DFT results

We ran DFT-r2SCAN on Heusler Co2HfSn (Fm-3m, #225) and found that its d ln μ/d ln V of the magnetic moment μ is 1.10 and its bulk modulus B is 171 GPa.
When CrNbSe5 (P21/m) is calculated with r²SCAN+rVV10, the d ln μ/d ln V of the magnetic moment μ is 0.16 and the bulk modulus B is 39.0 GPa.
When V5NiPd4 (P4/mmm, #123) is calculated with DFT-r2SCAN, the d ln μ/d ln V of the magnetic moment μ is 4.23 and the bulk modulus B is 165 GPa.
We ran DFT-r2SCAN on FeAl12 (Im-3, #204) and found that its d ln μ/d ln V of the magnetic moment μ is 4.60 and its bulk modulus B is 88.9 GPa.
We ran DFT-r2SCAN on Cr2Se3 (P-31c, #163) and found that its d ln μ/d ln V of the magnetic moment μ is 0.46 and its bulk modulus B is 61.4 GPa.
When Y7Te (Cmcm, #63) is calculated with DFT-r2SCAN, the d ln μ/d ln V of the magnetic moment μ is 1.08 and the bulk modulus B is 45.6 GPa.
When Ti6FeZn2 (P-62m) is calculated with DFT-r2SCAN, the d ln μ/d ln V of the magnetic moment μ is 8.62 and the bulk modulus B is 108 GPa.
When Zn4CrSe5 (Cm, #8) is calculated with DFT-r2SCAN, the d ln μ/d ln V of the magnetic moment μ is 0.17 and the bulk modulus B is 63.0 GPa.
We ran DFT-r2SCAN on FeNi6Cu (P4/mmm, #123) and found that its d ln μ/d ln V of the magnetic moment μ is 0.63 and its bulk modulus B is 208 GPa.
We ran DFT-r2SCAN on KIr4O8 (I4/m, #87) and found that its d ln μ/d ln V of the magnetic moment μ is 0.02 and its bulk modulus B is 142 GPa.
When Zr6MnCu (I4/mmm, #139) is calculated with DFT-r2SCAN, the d ln μ/d ln V of the magnetic moment μ is 1.42 and the bulk modulus B is 95.0 GPa.
When FeNi9Al2 (P4/mmm) is calculated with DFT-r2SCAN, the d ln μ/d ln V of the magnetic moment μ is 0.66 and the bulk modulus B is 204 GPa.